AlB2-type yttrium diboride (P6/mmm, hexagonal) by PET-MAD (a learned potential that was trained on r2SCAN), at its own relaxed structure and not DFT's → unit cell volume 36.72 Å³, number of formula units Z 1
antifluorite dilithium selenide (Fm-3m, cubic) by r2SCAN → unit cell volume (12 atoms) 214.6 Å³
monoclinic HfSe2I2 (C2/m, monoclinic) by r2SCAN+D3(BJ) → unit cell volume 646.6 Å³, number of formula units Z 4
rhombohedral Cd3HgS4 (R3m, rhombohedral) by HSE06 → unit cell volume (hexagonal axes) 614.6 Å³, number of formula units Z 3
orthorhombic GeSiO4 (Pmn21, orthorhombic) by PBEsol → unit cell volume 103.6 Å³, number of atoms in the cell 12
hexagonal ScCo3B2 (P6/mmm, hexagonal) by r2SCAN → unit cell volume 60.54 Å³, number of formula units Z 1
Sb2Se3 (P63mc) by r2SCAN+rVV10 → unit cell volume 356.8 Å³, number of formula units Z 2
orthorhombic LuAlTa2O8 (Imm2, orthorhombic) by MS1 → unit cell volume (Z = 2) 279.2 Å³
tetragonal Ni2RhZn4 (I4/mmm, tetragonal) by r2SCAN → unit cell volume 190.3 Å³, number of atoms in the cell 14
rhombohedral CsRb2CeCl6 (R3, rhombohedral) by MACE-MPA-0 (machine-learned potential) → unit cell volume (hexagonal axes, 30 atoms) 1237 Å³
trigonal TiMoVO6 (P-31c, trigonal) by PBEsol → unit cell volume (18 atoms) 182.8 Å³, volume per atom 10.15 Å³
orthorhombic W2Pt2AgAu (Imma, orthorhombic) by PBEsol → unit cell volume (24 atoms) 378.1 Å³
monoclinic Mg4Ti2SiGeN8 (Pm, monoclinic) by r2SCAN → unit cell volume 188.1 Å³, number of formula units Z 1, volume per atom 11.75 Å³
monoclinic In2Al2P3As (Cm, monoclinic) by PET-OMat-S (machine-learned potential) → unit cell volume 384.8 Å³, number of atoms in the cell 16
rhombohedral BiAlO3 by r2SCAN+rVV10 → unit cell volume (hexagonal axes, 30 atoms) 329.7 Å³
tetragonal ScRu2P2 (I4/mmm, tetragonal) by r2SCAN → unit cell volume (Z = 2) 146.8 Å³, volume per atom 14.68 Å³